Simulation summary

Crystal; Symmetry; Method; Sr 4d PDOS at E_F (states/eV/Sr atom); Ni 3d PDOS at E_F (states/eV/Ni atom); Ga 4s PDOS at E_F (states/eV/Ga atom); Ga 4p PDOS at E_F (states/eV/Ga atom)
SrNi6Ga4; P-6m2; DFT-r2SCAN; 0.42; 0.60; 0.053; 0.35